[GGA-PBEsol] SiAl7 [P4/mmm, No. 123]: unit cell volume (Z = 1) = 127.3 Å³, volume per atom = 15.91 Å³